DFT results

L21 Mn2TiSi, double counting: fixed, bands: r2scan, kelvin: 600 / r2SCAN+DMFT at 600 K with a fixed double counting, paramagnetic / paramagnetic DMFT band gap 0.0 eV / largest long-lived local moment along one axis in paramagnetic DMFT 0.66 Bohr magnetons / maximum root-mean-square z component of the instantaneous local moment in DMFT 1.96 Bohr magnetons
Co-Ni compound Co7Ni (#225), double counting: fixed, bands: pbesol, kelvin: 600 / PBEsol+DMFT at 600 K with a fixed double counting, paramagnetic / paramagnetic DMFT band gap 0.0 eV / DMFT quasiparticle mass enhancement m*/m_b 2.20 / Sommerfeld constant per formula unit calculated within DMFT 123.5 mJ/(mol K²) / largest long-lived local moment along one axis in paramagnetic DMFT 0.79 Bohr magnetons / maximum root-mean-square z component of the instantaneous local moment in DMFT 1.62 Bohr magnetons